crystal & symmetry & functional & result \\
\hline
Sr2CaF6 & No. 139 & r2SCAN+rVV10 & magnetic moment per formula unit 0.00 μB \\
Au4S & Pm & r2SCAN+rVV10 & total magnetization 0.00 μB per formula unit \\